When LiAgF2 [R-3m] is calculated with vdW-DF2, the unit cell volume (hexagonal axes, 12 atoms) is 160.8 Å³. We ran optB86b-vdW on CaCdBi [I4/mmm] and found that its unit cell volume (Z = 4) is 335.9 Å³. When YbZn2Sb2 [P-3m1] is calculated with r2SCAN, the unit cell volume (5 atoms) is 125.0 Å³. When W3N5H3 [R3m] is calculated with r2SCAN, the unit cell volume (hexagonal axes, Z = 3) is 300.3 Å³ and the volume per atom is 9.100 Å³. When Li2HfCl6 [R-3] is calculated with r²SCAN+D3(BJ), the unit cell volume (hexagonal axes, Z = 3) is 600.3 Å³. When BaNi2HfO6 [Cm] is calculated with r²SCAN+U, the unit cell volume (160 atoms) is 1930 Å³. We ran rVV10 on NiSeS [R-3m] and found that its unit cell volume (hexagonal axes, 18 atoms) is 321.8 Å³ and its volume per atom is 17.88 Å³. When SrAu [R-3m] is calculated with HSE06, the unit cell volume (hexagonal axes) is 439.0 Å³ and the number of atoms in the cell is 12. When WMo3Se3S3Te2 [Pm] is calculated with PBE+D3(BJ), the unit cell volume (12 atoms) is 239.5 Å³ and the volume per atom is 19.96 Å³. When Ca2La [Cmcm] is calculated with r2SCAN, the unit cell volume is 495.4 Å³ and the number of formula units Z is 4. When FeCoPt2 [P4/mmm] is calculated with r2SCAN, the unit cell volume is 54.60 Å³, the number of formula units Z is 1 and the volume per atom is 13.65 Å³. When GdGaAl [P63/mmc] is calculated with r2SCAN, the unit cell volume is 131.2 Å³ and the number of atoms in the cell is 6. When Rb2PbSnI6 [P4/mmm] is calculated with PBE, the unit cell volume (10 atoms) is 508.9 Å³. When BaMg2Pt [R3m] is calculated with r2SCAN, the unit cell volume (hexagonal axes, Z = 3) is 340.9 Å³. We ran PET-OMat-S (machine-learned potential) on PtNi [R-3m] and found that its unit cell volume (hexagonal axes, 6 atoms) is 80.77 Å³. We ran PBEsol on NbWMo2 [F-43m] and found that its unit cell volume is 254.0 Å³ and its number of atoms in the cell is 16. When KCu4S3 [P4/mmm] is calculated with optB88-vdW, the unit cell volume (Z = 1) is 140.3 Å³ and the volume per atom is 17.53 Å³. When Na2AgAsSe4 [I-4] is calculated with r²SCAN+D3(BJ), the unit cell volume (Z = 2) is 410.3 Å³ and the volume per atom is 25.65 Å³. We ran r2SCAN on LaAg3F12 [R3] and found that its unit cell volume (hexagonal axes, Z = 3) is 748.8 Å³. We ran HSE06 on LaPdAsF [P4/nmm] and found that its unit cell volume (Z = 2) is 146.1 Å³ and its volume per atom is 18.27 Å³. We ran PET-OMAD-S (machine-learned potential) on GeSiCSn [R3m] and found that its unit cell volume (hexagonal axes, Z = 3) is 219.8 Å³ and its volume per atom is 18.32 Å³. We ran SevenNet-l3i5 (machine-learned potential) on IrPt4 [I4/m] and found that its unit cell volume (10 atoms) is 154.0 Å³. We ran PBEsol on rock-salt PbSe and found that its unit cell volume is 226.3 Å³ and its number of formula units Z is 4. We ran EAM (force field) on Ta2Mo3 [R-3m] and found that its unit cell volume (hexagonal axes, 15 atoms) is 247.6 Å³. When Li2Mg2Hf3N6 [R-3m] is calculated with r2SCAN, the unit cell volume (hexagonal axes, Z = 6) is 833.0 Å³. When InBN2 [P-6m2] is calculated with rev-vdW-DF2, the unit cell volume is 48.03 Å³ and the number of atoms in the cell is 4. We ran r2SCAN on B2 ThP and found that its unit cell volume is 45.03 Å³ and its number of atoms in the cell is 2. When NaMnP [P4/nmm] is calculated with PBE, the unit cell volume is 99.88 Å³ and the number of atoms in the cell is 6. We ran r2SCAN on Mg3ZnS4 [Pmn2_1] and found that its unit cell volume is 350.6 Å³, its number of formula units Z is 2 and its volume per atom is 21.91 Å³. When SrCaSn2S4 [P2/m] is calculated with PET-OMat-S (machine-learned potential), the unit cell volume is 206.0 Å³, the number of formula units Z is 1 and the volume per atom is 25.75 Å³. When Au2Bi3 [P6_3/mmc] is calculated with PBEsol, the unit cell volume (Z = 2) is 267.3 Å³. When ZnIr2S4 [Fd-3m] is calculated with r2SCAN, the unit cell volume is 998.5 Å³, the number of formula units Z is 8 and the volume per atom is 17.83 Å³.